First-principles data

monoclinic Cu2PtF6 (space group C2/c) by r2SCAN+rVV10 → conventional cell volume (36 atoms) 444.6 Å³